Computed values

formula & symmetry & method & total magnetic moment per atom [μ_B/atom] \\
\hline
Ta2VFe3 & R-3m & DFT-LDA & 0.0 \\
CaCdFeGaO5 & P212121 & r2SCAN meta-GGA & 0.0 \\
monoclinic TlSe$_2$Cl$_6$ & C2/c & r²SCAN+rVV10 & 0.1 \\
trigonal Na$_3$Hf$_3$W$_8$N$_{16}$ & P$\bar{3}$m1 & r²SCAN+rVV10 & 0.0 \\
Rb2CuCl4 & Cmce & RPBE & 0.1 \\
rhombohedral V$_2$GaN & R$\bar{3}$m & r2SCAN meta-GGA & 0.0 \\
rhombohedral FeTi$_3$V$_2$(PO$_4$)$_6$ & R3 & r²SCAN+U & 0.3 \\
Na4SrPd & Cmcm & r2SCAN meta-GGA & 0.0 \\